First-principles data

r²SCAN run on ordered K2Se0.5S0.5 (R-3m, #166) finished: calculated Kane energy at the minimum direct band gap = 0.80 eV